Computed values

[PBE] SnSi3C2Ge2 (Pm): cell volume V = 130.0 Å³, number of formula units Z = 1